Calculated properties

According to r2SCAN meta-GGA, TiCu3Au2 (P63/mmc) has a density of 12.07 g cm⁻³, a formation energy ΔEcp relative to the most competing phases of 168 meV per atom, a crystal binding energy relative to isolated atoms of 3.95 eV/atom and a density of states at the Fermi level of 0.50 per eV per atom.

According to r2SCAN meta-GGA, AlGe2N3 (P3m1) has a density of 4.64 g cm⁻³, a formation energy ΔEcp relative to the most competing phases of 168 meV per atom and a crystal binding energy relative to isolated atoms of 4.76 eV/atom.

According to r2SCAN meta-GGA, MgCu2ZrTe4 (I-42m) has a density of 5.196 g cm⁻³, a mean nearest-neighbour distance of 2.653 Å, a unit-cell edge length a of 6.236 Å, a cell length c of 12.38 Å and a mean distance d_avg of the 4 nearest atoms from the Zr site of 2.769 Å.

According to HSE06 hybrid DFT, rubidium potassium selenide (RbKSe) (P4/nmm) has a density of 2.982 g cm⁻³, a mean nearest-neighbour distance of 3.304 Å, a unit-cell edge length a of 5.163 Å, a cell length c of 8.504 Å and a mean distance d_avg of the 4 nearest atoms from the K site of 3.265 Å.

According to rev-vdW-DF2, niobium gallium silicide (NbGaSi) (Cmcm) has a density of 6.80 g cm⁻³, a formation energy ΔEcp relative to the most competing phases of 6 meV per atom and a density of states at the Fermi level of 0.24 per eV per atom.

According to r2SCAN meta-GGA, silver mercury phosphide (Ag4HgP12) (P21/c) has a density of 4.96 g cm⁻³, a formation energy ΔEcp relative to the most competing phases of 25 meV per atom and a crystal binding energy relative to isolated atoms of 3.12 eV/atom.

According to r2SCAN meta-GGA, intermetallic TaMoCo2 (Pmmm) has a density of 12.38 g cm⁻³, a mean nearest-neighbour distance of 2.619 Å, a unit-cell edge length a of 2.706 Å, a unit-cell edge length b of 3.645 Å, a cell length c of 5.370 Å and a mean distance d_avg of the 12 nearest atoms from the Co site of 2.656 Å.

At the r2SCAN meta-GGA level, SrGe3 (I4/mmm) shows a density of 5.57 g cm⁻³, a formation energy ΔEcp relative to the most competing phases of 144 meV per atom, a crystal binding energy relative to isolated atoms of 3.64 eV/atom and a density of states at the Fermi level of 0.38 per eV per atom.

According to r2SCAN meta-GGA, barium silver fluoride (BaAg2F6) (P-31m) has a density of 4.84 g cm⁻³.

At the r²SCAN+rVV10 level, amorphous Sb18Ge14Se68 (remark: a learned potential made the glass) shows a density of 4.706 g cm⁻³, a Young's modulus of 17.812 GPa, an average coordination number of 2.510, an average bond distance of 2.492 Å and an energy of formation of -0.162 eV/atom.

According to r²SCAN+rVV10, Ag2SbSeS2 (Cmc21) has a density of 5.25 g cm⁻³.

According to r2SCAN meta-GGA, Sc5Sb4Te (Immm) has a density of 5.48 g cm⁻³, a formation energy ΔEcp relative to the most competing phases of 6 meV per atom, a crystal binding energy relative to isolated atoms of 4.44 eV/atom and a density of states at the Fermi level of 0.26 per eV per atom.

At the r2SCAN meta-GGA level, intermetallic BaSr3Mg (C2/m) shows a density of 2.78 g cm⁻³.

At the r2SCAN meta-GGA level, intermetallic TaIr2Co (Ama2) shows a density of 18.60 g cm⁻³, a mean nearest-neighbour distance of 2.616 Å, a unit-cell edge length a of 4.372 Å, a unit-cell edge length b of 9.438 Å, a cell length c of 5.403 Å and a mean distance d_avg of the 12 nearest atoms from the Ta site of 2.714 Å.

According to r²SCAN+rVV10, non-crystalline Si39Ge28S33 (remark: a learned potential made the glass) has a density of 3.089 g cm⁻³, a Young's modulus of 64.318 GPa, an average coordination number of 3.313, an average bond distance of 2.325 Å and an energy of formation of -0.143 eV/atom.

According to r²SCAN+rVV10, indium aluminum oxide (InAlO3) (C2/m) has a density of 5.39 g cm⁻³ and a crystal binding energy relative to isolated atoms of 5.58 eV/atom.

At the r²SCAN+rVV10 level, non-crystalline Ge14Te34Se30S22 (remark: a learned potential made the glass) shows a density of 4.45 g cm⁻³.

According to r2SCAN meta-GGA, calcium titanium lead oxide (Ca2TiPbO6) (Fm-3m) has a density of 5.517 g cm⁻³, a mean nearest-neighbour distance of 2.125 Å, a unit-cell edge length a of 8.037 Å and a mean distance d_avg of the 12 nearest atoms from the Ca site of 2.843 Å.

According to r2SCAN meta-GGA, titanium gallium nitride (Ti4GaN2) (Cmcm) has a density of 5.56 g cm⁻³, a formation energy ΔEcp relative to the most competing phases of 31 meV per atom, a crystal binding energy relative to isolated atoms of 5.83 eV/atom and a density of states at the Fermi level of 0.43 per eV per atom.

At the r2SCAN meta-GGA level, intermetallic TiCr6Mn2 (C2/m) shows a density of 6.42 g cm⁻³.

According to r2SCAN meta-GGA, V5Si3 (I4/mcm) has a density of 5.41 g cm⁻³, a formation energy ΔEcp relative to the most competing phases of 35 meV per atom, a crystal binding energy relative to isolated atoms of 5.26 eV/atom and a density of states at the Fermi level of 0.51 per eV per atom. As measured, it has a density of 5.27 g/cm³ (specific gravity).

According to r2SCAN meta-GGA, Hg3MgSeTe3 (Pmm2) has a density of 6.739 g cm⁻³, a mean nearest-neighbour distance of 2.742 Å, a unit-cell edge length a of 4.586 Å, a unit-cell edge length b of 9.122 Å, a cell length c of 6.408 Å and a mean distance d_avg of the 4 nearest atoms from the Mg site of 2.784 Å.

At the r2SCAN meta-GGA level, Be4Si2PN7 (C2) shows a density of 3.25 g cm⁻³, a formation energy ΔEcp relative to the most competing phases of 1 meV per atom and a crystal binding energy relative to isolated atoms of 5.69 eV/atom.

At the r2SCAN meta-GGA level, Pb4CuSe2Te3 (I4mm) shows a density of 7.914 g cm⁻³, a mean nearest-neighbour distance of 2.904 Å, a unit-cell edge length a of 4.419 Å, a cell length c of 30.80 Å and a mean distance d_avg of the 6 nearest atoms from the Cu site of 2.950 Å.

According to r2SCAN meta-GGA, cobalt aluminum germanide (Co2AlGe) (Fm-3m) has a density of 7.85 g cm⁻³, a formation energy ΔEcp relative to the most competing phases of 56 meV per atom, a crystal binding energy relative to isolated atoms of 4.50 eV/atom and a density of states at the Fermi level of 0.27 per eV per atom.

At the r2SCAN meta-GGA level, KBBr3 (P21/c) shows a density of 3.34 g cm⁻³, a formation energy ΔEcp relative to the most competing phases of 29 meV per atom and a crystal binding energy relative to isolated atoms of 3.33 eV/atom.

According to HSE06 hybrid DFT, ZrRh2Cd (Fm-3m) has a density of 10.28 g cm⁻³ and a formation energy ΔEcp relative to the most competing phases of -69 meV per atom.

At the r2SCAN meta-GGA level, barium magnesium germanide (Ba2Mg3Ge) (R-3m) shows a density of 3.868 g cm⁻³, a mean nearest-neighbour distance of 3.295 Å, a unit-cell edge length a of 6.191 Å, a cell length c of 16.30 Å and a mean distance d_avg of the 6 nearest atoms from the Ge site of 3.252 Å.

According to vdW-DF3-opt2, RuTa4Te4 (Ibam) has a density of 9.34 g cm⁻³, a formation energy ΔEcp relative to the most competing phases of 65 meV per atom and a density of states at the Fermi level of 0.70 per eV per atom.

According to r2SCAN meta-GGA, scandium tin antimonide (Sc2SnSb) (R-3m) has a density of 5.38 g cm⁻³, a crystal binding energy relative to isolated atoms of 4.23 eV/atom and a density of states at the Fermi level of 0.447 per eV per atom.

At the r²SCAN+rVV10 level, Be2Sn2As3P (C2) shows a density of 4.96 g cm⁻³, a formation energy ΔEcp relative to the most competing phases of 2 meV per atom and a crystal binding energy relative to isolated atoms of 3.69 eV/atom.

At the r2SCAN meta-GGA level, Al2CS (I-42d) shows a density of 2.67 g cm⁻³, a formation energy ΔEcp relative to the most competing phases of -23 meV per atom and a crystal binding energy relative to isolated atoms of 5.16 eV/atom.